First-principles data

crystal	symmetry	method	remark	result
rhombohedral La$_2$Tc$_3$Ni	No. 166	r²SCAN	-	formation energy -0.03 eV/atom
monoclinic Ca$_4$GaNbO$_8$	No. 14	r²SCAN	has imaginary modes	most imaginary phonon frequency -54 cm-1; highest phonon frequency 835 cm-1; highest longitudinal phonon frequency at gamma 835 cm-1